Simulation summary

At the DFT-PBEsol level, Ti2GaN in P63/mmc shows a volume of the conventional unit cell of 101.3 Å³, a number of formula units Z of 2 and a volume per atom of 12.66 Å³.